First-principles data

crystal; space group; method; remark; bulk over shear modulus; longitudinal sound speed [km/s]; transverse sound speed [km/s]; mean sound speed [km/s]; Debye temperature [K]; minimum lattice thermal conductivity [W/(m K)]
Dy3Rh3Ga8; Immm; r²SCAN; metallic, and in good metals electrons carry most of the heat; 1.92; 4.46; 2.48; 2.76; 315; 0.77
cubic CuZr₂Se₄; Fd3̄m; r²SCAN; metallic, and in good metals electrons carry most of the heat; 3.03; 4.47; 2.14; 2.41; 251; 0.60